Simulation summary

## Ta10CoRh [I4/mmm]
PBEsol results
unit cell volume (24 atoms): 400.1 Å³

## Nb2CGa MAX phase
SevenNet-l3i5 (machine-learned potential) results
unit cell volume (8 atoms): 118.1 Å³

## PaO2I [P-3m1, trigonal]
r2SCAN+rVV10 results
unit cell volume: 161.1 Å³
number of formula units Z: 2

## TiTaN2 [I41/amd, tetragonal]
r2SCAN results
unit cell volume (16 atoms): 161.3 Å³
volume per atom: 10.08 Å³

## ScAl3N4 [Amm2, orthorhombic]
PBEsol results
unit cell volume (16 atoms): 182.6 Å³

## CuGaS2 [R-3m]
LDA results
unit cell volume (hexagonal axes, 12 atoms): 222.9 Å³
volume per atom: 18.57 Å³

## RuRhGa2 [Fm-3m, cubic]
PBEsol results
unit cell volume: 213.5 Å³
number of formula units Z: 4

## NaLiLa2Ti4O12 [P1]
MACE-MPA-0 (machine-learned potential) results
unit cell volume (20 atoms): 236.7 Å³
volume per atom: 11.83 Å³